Computed values

calcite-type AlBO3 [R-3c], temperature: 300 by HSE06 => lattice thermal conductivity along the c axis at 300 K (BTE, HSE06) 40.62 W m-1 K-1
K2Pt(CO3)2 [C2/m] by r2SCAN => cell volume per atom 14.2 Å³/atom
W2MoSe2S4 [P-6m2], substitutional Sm on the W site by r2SCAN+rVV10 with HSE06 band edges (remark: further charges may be stable) => ZPL (e⁻ capture at q = 0) 1.20 eV, relaxation energy for electron capture in charge state 0 0.05 eV, vertical emission energy for radiative electron capture by the 0 state 1.15 eV, full width at half maximum of the emission band at 300 K for electron capture at charge 0 0.12 eV
MnGe3I8 [R-3m] by r2SCAN+U+rVV10 => E_exf 13.1 meV Å⁻², energy of exfoliation 67 meV per atom, exfoliation energy relative to a lower-energy bulk stacking 13.3 meV Å⁻²